Computed values

Within r2SCAN, LaNi2Al3 in P6/mmm is found to have a conventional cell volume (6 atoms) of 101.0 Å³ and a volume per atom of 16.83 Å³. Ca2BiSbO6 in R-3 was studied in MACE-MPA-0 (machine-learned potential), where its unit cell volume (hexagonal axes) equals 435.3 Å³ and its number of formula units Z equals 3.